Simulation summary

compound, space group, theory, remark, result
CsBr2F, "P4mm, no. 99", DFT (r2SCAN), -, magnetic moment 0.00 μB per formula unit
Gd3Ni13C2, "P6/mmm, no. 191", PBE+U, another spin order may be lower, magnetic moment 19.04 μB per formula unit
Ba8Zr3Ta4O24, "R-3m, no. 166", DFT (r2SCAN), -, magnetic moment 0.00 μB per formula unit
K2Cd3Te4, "Ibam, no. 72", r2SCAN+rVV10, -, total spin moment 0.00 μB/formula unit
ZnH2, "I-42d, no. 122", r2SCAN+rVV10, -, net moment 0.00 μB/formula unit
Cs2MnAs2, "Ibam, no. 72", DFT (r2SCAN), the magnetic order is undecided, net magnetic moment 3.0 μB per formula unit
BaY2SnSe6, "P-62m, no. 189", DFT (r2SCAN), -, total spin moment 0.00 μB per formula unit
NaFe4S2, "P4_2/mnm, no. 136", DFT (r2SCAN), -, magnetic moment 11.49 μB per formula unit